barytocalcite barium calcium carbonate, point defect Li_Ca; r2SCAN with HSE06 band edges (remark: further charges may be stable); transition level ε(0/1-) measured from the VBM: 1.63 eV; transition level ε(0/1-) measured down from the CBM: 5.10 eV
Cu₂ZnSiTe₃S in Cm, point defect N_S; r2SCAN with HSE06 band edges; transition level ε(0/1-) measured from the VBM: 0.03 eV; transition level ε(0/1-) measured down from the CBM: 1.07 eV
SrSiN₂ in P2₁/c, point defect V_Sr; HSE06; transition level ε(1-/2-) measured from the VBM: 0.47 eV; transition level ε(1-/2-) measured down from the CBM: 3.60 eV
2H-tungsten diselenide in P6₃/mmc, point defect Siᵢ; r2SCAN+rVV10 with HSE06 band edges (remark: further charges may be stable); transition level ε(2+/0) measured from the VBM: 0.73 eV; transition level ε(2+/0) measured down from the CBM: 0.77 eV; transition level ε(0/1-) measured from the VBM: 0.77 eV; transition level ε(0/1-) measured down from the CBM: 0.73 eV; transition level ε(1-/2-) measured from the VBM: 0.86 eV; transition level ε(1-/2-) measured down from the CBM: 0.64 eV
wurtzite beryllium telluride, point defect Teᵢ; HSE06; transition level ε(2+/1+) measured from the VBM: 0.07 eV; transition level ε(2+/1+) measured down from the CBM: 2.85 eV; transition level ε(1+/0) measured from the VBM: 0.17 eV; transition level ε(1+/0) measured down from the CBM: 2.75 eV; transition level ε(0/2-) measured from the VBM: 2.30 eV; transition level ε(0/2-) measured down from the CBM: 0.61 eV
K₂LiGaF₆ in Fm3̄m, point defect Hᵢ; r2SCAN with HSE06 band edges; transition level ε(1+/1-) measured from the VBM: 6.43 eV; transition level ε(1+/1-) measured down from the CBM: 2.60 eV
K₂CdO₂ in Pbcn, point defect Cl_O; HSE06; transition level ε(1+/0) measured from the VBM: 2.67 eV; transition level ε(1+/0) measured down from the CBM: 0.06 eV
copper selenophosphate in I4̄2m, point defect Mg_Cu, site 2a at 0 0 0; HSE06 (remark: further charges may be stable); transition level ε(1+/0) measured from the VBM: 0.92 eV; transition level ε(1+/0) measured down from the CBM: 0.03 eV
Sr2InTaO6 in C2/m, Mg on In's site; HSE06; transition level ε(2+/1+) measured from the VBM: 0.68 eV; transition level ε(2+/1+) measured down from the CBM: 5.05 eV; transition level ε(1+/1-) measured from the VBM: 0.94 eV; transition level ε(1+/1-) measured down from the CBM: 4.78 eV
BaMg₂Bi₂ in P3̄m1, point defect Hᵢ; HSE06; transition level ε(1+/1-) measured from the VBM: 0.20 eV; transition level ε(1+/1-) measured down from the CBM: 0.93 eV
alpha-quartz SiO2 in P3221, Mg on Si's site next to interstitial K; HSE06 (remark: the host may rearrange around Mg_Si–K_i(+1); Mg_Si–K_i(+1) may not be converged); transition level ε(1+/0) measured from the VBM: 2.22 eV; transition level ε(1+/0) measured down from the CBM: 5.56 eV
In₂SeS₂ in P3̄m1, point defect V_Se; HSE06 (remark: further charges may be stable; By its imaginary polar vibration the perfect crystal would distort at 0 K, and these numbers are for the undistorted form); transition level ε(2+/1+) measured from the VBM: 1.05 eV; transition level ε(2+/1+) measured down from the CBM: 0.00 eV; transition level ε(1+/0) measured from the VBM: 1.05 eV; transition level ε(1+/0) measured down from the CBM: 0.00 eV
K-phase YSiO₂N in C2/c, point defect P_Si, site 8f at 0.08 0.17 0.63; DD-RSH-CAM (remark: By its imaginary polar vibration the perfect crystal would distort at 0 K, and these numbers are for the undistorted form); transition level ε(1+/1-) measured from the VBM: 5.50 eV; transition level ε(1+/1-) measured down from the CBM: 1.61 eV
copper cadmium tin sulfide in Pmn2₁, point defect Cd_Cu; r2SCAN with HSE06 band edges; transition level ε(1+/0) measured from the VBM: 1.12 eV; transition level ε(1+/0) measured down from the CBM: 0.01 eV
hexagonal antiperovskite Ba3SbN in P63/mmc, C on N's site; r2SCAN+rVV10 with HSE06 band edges; transition level ε(0/1-) measured from the VBM: 0.85 eV; transition level ε(0/1-) measured down from the CBM: 0.58 eV
yttrium carbodiimide in C2/m, point defect Yᵢ; HSE06; transition level ε(3+/2+) measured from the VBM: 1.73 eV; transition level ε(3+/2+) measured down from the CBM: 1.84 eV; transition level ε(2+/1+) measured from the VBM: 2.93 eV; transition level ε(2+/1+) measured down from the CBM: 0.64 eV